r2SCAN meta-GGA gives ScZn2 (P63/mmc) a crystallographic density Dx of 5.89 g/cm3, a signed distance to the hull of all other phases (positive above) of 18 meV atom⁻¹, an atomization energy per atom of 2.71 eV atom⁻¹ and a DOS at the Fermi level of 0.75 per eV per atom.
r2SCAN, harmonic gives NiCu3 (Pm-3m) a r2SCAN rms vibrational amplitude of Ni per Cartesian direction at 298 K of 0.074 Å.
r2SCAN+U gives Sr3Ti5O12 (Ia-3d) an E_form of -3.35 eV atom⁻¹.
r2SCAN+U gives the (001) surface of Ba2CoSi2O7 (P-421m) (ending in 2 Ba over 2 O) an azimuthally averaged tensile surface stress of -0.5 N/m.
r2SCAN+rVV10 gives the point defect Vac_{W}^0 (site 1 of 3) in Ta2W3S9Se (R3m) (45 atoms/cell) a near-Fermi-level density of states (DOS, window half-width ≈ 0.4 eV) of 0.363 states/eV per atom.
r2SCAN+rVV10 gives YIn2AlS6 (C2/c) (at 600 K) a median heat-carrier MFP of 14 nm, a median velocity of the phonons responsible for heat conduction of 1.9 km s⁻¹ and a median lifetime of the phonons responsible for heat conduction of 6.3 ps.
r2SCAN meta-GGA gives Rb3RuH7 (Fmm2) an average volume per atom of 15.4 Å^3/atom.
r2SCAN meta-GGA predicts that Cm6ZrO12 (R-3) has a total magnetization of 40 μB per formula unit, a magnetisation μ0M of 1.67 T and a spin polarization ratio at the Fermi level of 100 %.
r2SCAN + SOC gives ZnGeAsP (Cc) a Seebeck coefficient S of the undoped material in its most conductive direction at 600 K of -386 μV K⁻¹, a Seebeck coefficient S of the undoped material in its most conductive direction at 900 K of -217 μV K⁻¹, an undoped Seebeck coefficient along the second-best conducting direction at 600 K of -321 μV K⁻¹, an undoped Seebeck coefficient along the second-best conducting direction at 900 K of -194 μV K⁻¹, an intrinsic thermopower along the third most conductive direction at 600 K of -161 μV K⁻¹ and an intrinsic thermopower along the third most conductive direction at 900 K of -146 μV K⁻¹.
r2SCAN + SOC gives P2TeSe6 (R3) (remark: The undoped crystal's own electrons and holes change the coefficient by 10 μV/K or more up to 10¹⁸ per cm³ at 900 K, and the second set's often at heavier doping and lower temperature too. Those values hang on the gap, and on giving electrons and holes the same relaxation time. r2SCAN usually makes a gap too narrow. HSE06 gives these bands a gap of 1.58 eV) an intrinsic conductivity normalised by the relaxation time τ at 600 K of 4.1e-05 ×10¹⁸ per Ω m s and an intrinsic conductivity normalised by the relaxation time τ at 900 K of 0.0043 ×10¹⁸ per Ω m s.
r2SCAN meta-GGA predicts that La2B4O9 (P-1) (calculated at 300 K) has a frequency at which the normalised accumulated lattice thermal conductivity for 100 nm crystallites reaches 50% of 75 cm-1 and a frequency at which the normalised accumulated lattice thermal conductivity for 100 nm crystallites reaches 90% of 249 cm-1.
r2SCAN meta-GGA gives Ag3MnS4 (I-42m) a vib. free energy (50 K) of 29 meV atom⁻¹, a vib. free energy (100 K) of 22 meV atom⁻¹, a vib. free energy (200 K) of -4 meV atom⁻¹, a vib. free energy (298 K) of -40 meV atom⁻¹, a vib. free energy (600 K) of -193 meV atom⁻¹ and a vib. free energy (1000 K) of -455 meV atom⁻¹.
PET-OMat-S (machine-learned potential) predicts that Sr2FeWSe6 (Fm-3m) has a lowest zone-center optical phonon frequency (negative if imaginary) of -86.28 cm-1.
r2SCAN meta-GGA predicts that SrMn2PN2 (P2_1) has a manganese 3d occupation number per atom of 5.6, an occupied Mn 3d band center relative to the Fermi level of -3.07 eV, a phosphorus 3p occupation number per atom of 3.9, an occupied P 3p band center relative to the Fermi level of -3.75 eV, a nitrogen 2p occupation number per atom of 4.2 and an occupied N 2p band center relative to the Fermi level of -4.16 eV.
r2SCAN+rVV10 gives Zr2PSe2 (R-3m) a shear modulus G of 32.1 GPa, an E-modulus of 79.4 GPa, a Poisson ratio (ν) of 0.24, a crystallographic density Dx of 5.50 g/cm3, a B of 44.1 GPa and a universal anisotropy factor AU of 2.6.
r2SCAN meta-GGA gives Sc2ZrN3 (I4/mmm) an E_form of -2.14 eV atom⁻¹.
r2SCAN-L gives BaInFeF6 (P3m1) a largest atomic spin magnetic moment of 4.104 μB.
r2SCAN+rVV10 gives Sr2InPuS5 (Cmc2_1) a convex hull distance ΔE_hull of 20 meV atom⁻¹, an atomization energy per atom of 4.76 eV atom⁻¹, a crystallographic density Dx of 5.22 g/cm3 and an E_form (SOC) of -1.905 eV atom⁻¹.
r2SCAN meta-GGA gives CrMn2Rh (P4/mmm) an interband part of Im ε(ω) at a photon energy of 0.5 eV of 24, an interband part of Im ε(ω) at a photon energy of 0.75 eV of 30, an interband part of Im ε(ω) at a photon energy of 1 eV of 38, an interband part of Im ε(ω) at a photon energy of 1.25 eV of 35, an interband part of Im ε(ω) at a photon energy of 1.5 eV of 26 and an interband part of Im ε(ω) at a photon energy of 2 eV of 16.
r2SCAN with HSE06 band edges predicts that the point defect Mg_{La} in La6WO12 (R-3) (growth conditions giving the lowest defect formation energy) has an E_f(q = +2, EF = E_VBM) of 0.11 eV, an E_f(q = +1, EF = E_VBM) of 0.82 eV, an E_f(q = 0, EF = E_VBM) of 2.38 eV and an E_f(q = -1, EF = E_VBM) of 3.44 eV.
revM11 gives rock-salt CdS (Fm-3m) a computed smallest valence-to-conduction band gap at the same k-point of 7.757 eV. As measured, CdS (greenockite, P63mc) has a band gap of 2.4 eV.
GAM gives NaIn2Cl3 (Immm) (remark: without LO-TO splitting) a highest Γ-point phonon frequency of 146 cm-1.
r2SCAN + SOC predicts that chalcopyrite ZnSnAs2 (I-42d) (remark: The undoped crystal's own electrons and holes change the coefficient by 10 μV/K or more up to 10¹⁸ per cm³ at 600 K and up to 10¹⁹ at 900 K, and the second set's often at heavier doping and lower temperature too. Those values, of which some even have their sign reversed, hang on the gap, and on giving electrons and holes the same relaxation time. r2SCAN usually makes a gap too narrow. HSE06 gives these bands a gap of 0.71 eV) has a σaa/τ at zero doping and T = 300 K of 0.0037 ×10¹⁸ per Ω m s, a σaa/τ at zero doping and T = 600 K of 0.15 ×10¹⁸ per Ω m s, a σaa/τ at zero doping and T = 900 K of 0.63 ×10¹⁸ per Ω m s, a ratio of c-axis electrical conductivity to relaxation time at 300 K without doping of 0.0035 ×10¹⁸ per Ω m s, a ratio of c-axis electrical conductivity to relaxation time at 600 K without doping of 0.15 ×10¹⁸ per Ω m s and a ratio of c-axis electrical conductivity to relaxation time at 900 K without doping of 0.60 ×10¹⁸ per Ω m s.
r2SCAN+rVV10 gives GaSb3Se6 (Cmc21) an electron m* (∥ a) of 0.46 m₀, an electron effective mass along [010] of 1.2 m₀ and an electron effective mass along [001] of 1.6 m₀.